First-principles data

tetragonal La9Mg5Ni4 (space group P4/mmm, No. 123)
functional: r2SCAN
ρλ product along the least favorable axis: 38.6 ×10⁻¹⁶ Ω m²